Simulation summary

Gd2 O6 Ru1 in C2/c, No. 15 by DFT-r2SCAN → mean atoms-in-molecules (AIM) basin volume for Gd 14.2 Å³, mean atoms-in-molecules (AIM) basin volume for Ru 10.4 Å³, mean atoms-in-molecules (AIM) basin volume for O 13.2 Å³
TiPdS2 in P-6m2 by DFT-PBEsol (remark: without LO-TO splitting) → highest optical phonon frequency at Γ 490 cm^-1
As2 Se3 in P-3m1, No. 164 by r2SCAN+rVV10 → energy above hull (E_hull) 39 meV/atom, E_coh 2.94 eV/atom, volumetric mass density 5.50 g/cm³ [experiment: As2 Se3 (amorphous): density = 4.62 g/cm³ (bulk glass); As2 Se3 (phase not stated): cohesive energy = 2.93 eV per atom (heats of formation)]
Ni1 Pd6 Pt1 in P4/mmm, No. 123 by DFT-r2SCAN → slope of ln(magnetic moment) vs. ln(volume) 0.49, K 195 GPa
ZrVSi on AlGaSb2(001) by DFT-r2SCAN → energy per unit interface area 0.24 J/m²
hafnon (HfSiO4), boron atom occupying a silicon lattice site next to a nitrogen atom occupying an oxygen lattice site (BSi–NO) by DFT-r2SCAN → binding energy of the complex (B_Si (q = -1) + N_O (q = +4) ⇌ (B_Si-N_O) (q = +3), energy cost of separating the pair) 4.60 eV, binding energy of the complex (B_Si (q = -1) + N_O (q = 0) ⇌ (B_Si-N_O) (q = -1), energy cost of separating the pair) 0.33 eV, binding energy of the complex (B_Si (q = -1) + N_O (q = -1) ⇌ (B_Si-N_O) (q = -2), energy cost of separating the pair) -0.57 eV
Ca2 Ge2 In1 Li1 in Pnma, No. 62 by DFT-r2SCAN → effective hole mass parallel to b 0.092 mₑ, hole effective mass along c 0.45 mₑ, a-axis hole effective mass 0.55 mₑ
Mg1 O6 Pt1 Sr3 in R-3c, No. 167, holes by r2SCAN + SOC (remark: The holes are so heavy that they may hop rather than move in bands, which the calculation assumes) → Seebeck coefficient at 300 K and a carrier concentration of 1e+18 cm⁻³ 749 μV/K, Seebeck coefficient at 300 K and a carrier concentration of 1e+19 cm⁻³ 551 μV/K, Seebeck coefficient at 300 K and a carrier concentration of 1e+20 cm⁻³ 352 μV/K, Seebeck coefficient at 300 K and a carrier concentration of 1e+21 cm⁻³ 153 μV/K
Cd3 Hg1 S5 Zn1 in R3m, No. 160 by mBJ → calculated Eg (direct) 1.833 eV
MgGaF5 in C2221, (010) surface, ending in 2 F over Mg by DFT-r2SCAN → surface formation energy 0.8 J/m²
cubic RbCdF3 by DFT-r2SCAN → mean atomic volume 17 Å³/atom
TaGe2 in P6222, dilute Ga solute by DFT-r2SCAN → solution enthalpy ΔH_sol of gallium -0.29 eV, ΔH_sol(Ga) at saturation -0.22 eV, change in supercell volume due to one Ga atom -0.1 Å³, enthalpy of solution at saturation relative to that from the pure element 0.06 eV
Ni1 Pd3(100) surface in I4/mmm, No. 139, film 7.6 angstroms in thickness by HSE03 → calculated band gap Eg 0.0 eV
Ag2 Co1 S4 Sn1 in I-42m, No. 121 by DFT-HSE06 → magnetization M 0.4 μ_B/atom
cubic KH(100) on rhombohedral LaCuO2(01-12) by r2SCAN+rVV10 with HSE06 band edges → valence band offset of the film with respect to the substrate -0.233 eV, conduction band offset of the film with respect to the substrate 0.457 eV
HfVS4 in P2/m by r2SCAN+rVV10 → largest local moment 1.15 μB, net magnetization 0.10 T, Fermi-level spin polarization magnitude 96 %, E(lowest non-FM order) − E(FM) 4 meV per magnetic atom
Ga3 Ir4 Sn1 Y2 in P-4m2, No. 115 by DFT-r2SCAN → calculated Eg (with SOC) 0.00 eV
Au(001)/Ti-terminated tetragonal perovskite-type PbTiO3(100) by r2SCAN+rVV10 (remark: this method failed a lab check: a work of adhesion's change between two substrates) → work of separation 0.89 J/m², interfacial work of adhesion (bounded above by 2γ of the metal) 0.89 J/m², contact angle θ 111 °
Ga1 Ni2 Ti1 in P63/mmc, No. 194 by DFT-r2SCAN → size of the Ti NMR quadrupolar coupling CQ 24.5 MHz, Ti NQR frequency ν_NQR (highest line) 5.26 MHz, Vzz(Ga) 12.2 ×10²¹ V/m², asymmetry parameter of the electric field gradient at Ga 0.00, size of the Ga NMR quadrupolar coupling CQ 50.4 MHz, Ga NQR frequency ν_NQR (highest line) 25.2 MHz
Rb2Mg5As4 in Cmcm, O on As's site, site 8f at 0 0.27 0.1 by r2SCAN+rVV10 with HSE06 band edges → (+/0) thermodynamic transition level above the valence band edge 1.46 eV, (+/0) thermodynamic transition level below the conduction band edge 0.64 eV, (0/-) thermodynamic transition level above the valence band edge 2.02 eV, (0/-) thermodynamic transition level below the conduction band edge 0.08 eV
Ba6 Ca2 Ir3 O18 Ru1 in Cm, No. 8 by DFT-r2SCAN → √⟨u_a²⟩ of Ru at 298 K 0.069 Å, u_rms(Ru) along b at 298 K 0.068 Å, r.m.s. amplitude of thermal vibration of Ru along the c-axis at T = 298 K 0.074 Å, √⟨u_a²⟩ of Ir at 298 K 0.067 Å, u_rms(Ir) along b at 298 K 0.066 Å, r.m.s. amplitude of thermal vibration of Ir along the c-axis at T = 298 K 0.071 Å
Y2Ir5GaB2 in P4/mbm by DFT-r2SCAN → unscreened free-electron (Drude) plasma energy 2.21 eV, lowest principal unscreened plasma frequency 1.81 eV, position of the lowest plasmon resonance 19.62 eV, solar absorptance of an opaque sample 49 %, luminous transmittance of a 10 nm thick film 21 %, spectral width of the hyperbolic regime 0.00 eV
Si4 W3 Y2 in P21/c, No. 14 by DFT-r2SCAN → ⟨ε2^inter⟩ (800–2500 nm) 35
Ni1 V4 in C2/m, No. 12 by DFT-r2SCAN → cell parameter a 11.99 Å, lattice constant b 4.282 Å, c 2.464 Å, volumetric mass density 6.938 g/cm³, mean nearest-neighbor separation 2.450 Å, cell angle beta (conventional cell) 96.84 °